Simulation summary

Compound; Space group; Case; Method; Remark; Result
CaAu2F8; P4/mcc; -; r2SCAN meta-GGA; -; "EFG tensor eigenvalue V_zz for Ca 0.77 ×10²¹ V/m²; (V_xx − V_yy)/V_zz at the Ca site 0.00; modulus of the calcium nuclear quadrupole coupling e²Qq/h 0.762 MHz; Ca NQR frequency ν_NQR (highest line) 0.163 MHz; EFG tensor eigenvalue V_zz for F 22.1 ×10²¹ V/m²; (V_xx − V_yy)/V_zz at the F site 0.07"
CsAgPuS3; Cmcm; -; r2SCAN+rVV10; -; "width of the fully spin-polarized energy window below the VBM 0.45 eV; spin splitting between the conduction band edges 1.32 eV"
Lu2(CN2)3; R-3c; -; r2SCAN meta-GGA; -; "B/G ratio 3.20; compressional wave velocity 5.08 km/s; transverse sound velocity 2.39 km/s; average acoustic velocity 2.69 km/s; Θ_D 323 K; minimum lattice contribution to the thermal conductivity 0.89 W m-1 K-1"
TlPuTiCl6; C2/c; -; r2SCAN+U+rVV10; -; "density-of-states mass of conduction electrons 14 m0; effective conduction band density of states (300 K) 1.4e+21 cm⁻³; energy separation to the next conduction band of the same spin 0.00 eV; energy separation to the opposite-spin conduction band minimum 1.68 eV; m_h* 24 m0; m*_DOS,h 12 m0"
Na4ZnSb2; R-3m; -; r2SCAN meta-GGA; -; ΔH_f -0.48 eV/atom
gamma-PdCl2; P21/c; mobile holes (h⁺); r2SCAN + SOC; The undoped crystal's own electrons and holes change the coefficient by 10 μV/K or more up to 10¹⁸ per cm³ at 600 K and up to 10¹⁹ at 900 K, and the second set's often at heavier doping and lower temperature too. Those values, of which some even have their sign reversed, hang on the gap, and on giving electrons and holes the same relaxation time. r2SCAN usually makes a gap too narrow. HSE06 gives these bands a gap of 2.08 eV; "thermoelectric power at 300 K and a carrier density of 1e+18 cm⁻³ 563 μV/K; thermoelectric power at 300 K and a carrier density of 1e+19 cm⁻³ 366 μV/K; thermoelectric power at 300 K and a carrier density of 1e+20 cm⁻³ 182 μV/K; thermoelectric power at 300 K and a carrier density of 1e+21 cm⁻³ 86 μV/K"
Sr2CrPt3As4; P-4m2; -; r2SCAN meta-GGA; -; "Pt–As nearest-neighbor distance 2.52 angstrom; Cr–As nearest-neighbor distance 2.62 angstrom; Sr–As nearest-neighbor distance 3.34 angstrom"
CoP4O12; P21; -; r2SCAN+U; -; "number of 3d electrons per cobalt atom in filled states 6.7; occupied Co 3d band centre relative to the VBM -4.69 eV; number of 3p electrons per phosphorus atom in filled states 1.1; occupied P 3p band centre relative to the VBM -5.85 eV; number of 2p electrons per oxygen atom in filled states 5.0; occupied O 2p band centre relative to the VBM -3.04 eV"
La2(C3H2O6)3·6H2O; R32; -; r2SCAN+rVV10; -; "highest phonon frequency ω_max 3594 cm^-1; highest zone-centre LO frequency 3594 cm^-1; mean phonon frequency 950 cm^-1; Debye temperature from the mean phonon frequency 1823 K; width of the widest forbidden frequency range between phonon bands 1263 cm^-1; ZPE 176.7 meV atom⁻¹"
RaPbF6; R-3; -; HSE06 hybrid DFT; -; "theoretical smallest direct gap 5.53 eV; theoretical fundamental gap including spin–orbit effects 5.31 eV; theoretical SOC-corrected minimum direct gap 5.43 eV"
Al2PSbO8; Cmmm; -; DFT-LDA; doubtful: it includes the strain energy of another functional's geometry; ΔH_f -2.65 eV/atom
Pd2Ag5Ga; Pbam; -; r2SCAN meta-GGA; -; "plasma frequency ω_p 4.95 eV; rms Fermi velocity ⟨v_F²⟩^(1/2) 7.12 ×10⁵ m/s; interconnect figure of merit ρλ 15.7 ×10⁻¹⁶ Ω m²; minimum unscreened plasma frequency 4.29 eV; maximum Drude plasma frequency 5.64 eV; ρλ product along the best axis 12.5 ×10⁻¹⁶ Ω m²"
Sr4Pt2Al3; C2/m; -; r2SCAN meta-GGA; -; "real relative permittivity (n² − k²) at 633 nm -7.2; Im(ε) at 633 nm 11"
WMo4Al; C2/m; -; r2SCAN meta-GGA; -; elastic stiffness C46 -1.3 GPa
MgScNO; Pmma; -; HSE06 hybrid DFT; -; theoretical band-gap energy 3.30 eV
rhombohedral Al2O3(0001)/Sr3V2O8(0001) junction; -; -; r2SCAN+rVV10 with HSE06 band edges; -; "ΔE_v (Al2O3 relative to Sr3V2O8) -0.336 eV; ΔE_c (Al2O3 relative to Sr3V2O8) 2.63 eV"
Li3CrV4O8; C2/m; -; HSE06 hybrid DFT; -; "size of the largest magnetic moment inside any chromium atomic sphere 2.44 μ_B; size of the largest magnetic moment inside any vanadium atomic sphere 2.03 μ_B"
CsUTe2F; P21/m; -; r2SCAN+rVV10; -; theoretical band-gap energy 0.00 eV
LaPd2ZnGa; I-4m2; -; r2SCAN meta-GGA; -; ρλ product along the least favorable axis 21.8 ×10⁻¹⁶ Ω m²
Sr3Si5; Fdd2; -; r2SCAN meta-GGA; -; "absorption cross section per unit volume of a small sphere in water from 400 to 700 nm 14 μm²/μm³; absorption cross section per unit volume of a small sphere in water from 700 to 1350 nm 6.9 μm²/μm³"
MgZr2Ti; P4/mmm; (110) surface, 8.5 Å film; r2SCAN meta-GGA; -; surface energy γ 1.59 J/m2
V3Ge5; Pnna; -; r2SCAN meta-GGA; -; V–Ge nearest-neighbor distance 2.45 angstrom
Mg4PdAg3; P4/mmm; -; r2SCAN meta-GGA; -; "ε″ (interband, 0.5 eV) 74; ε″ (interband, 0.75 eV) 28; ε″ (interband, 1 eV) 11; ε″ (interband, 1.25 eV) 5.8; ε″ (interband, 1.5 eV) 5.2; ε″ (interband, 2 eV) 10"
ordered Hg0.8Zn0.2S; I-4m2; -; DFT-LDA; -; theoretical band-gap energy 0.00 eV